First-principles data

CSb2Sc2Y2 (I4/mmm)
functional: r2SCAN
real permittivity ε′ at 633 nm: 5.5
absorptive part ε_2 of the complex permittivity for 633 nm light: 8.1

Pt12ScY3 (P4/mmm)
functional: r2SCAN
unscreened intraband plasma energy: 4.40 eV
smallest principal Drude plasma energy ħω_p: 3.98 eV
energy of the lowest plasmon mode: 12.74 eV
solar absorptance of an opaque sample: 44 %
visible light transmittance of a 10 nm film: 11 %
hyperbolic window width: 0.00 eV